formula, space group, method, net moment per formula unit [μB]
Al2VO4, No. 122, r2SCAN+U, 0.00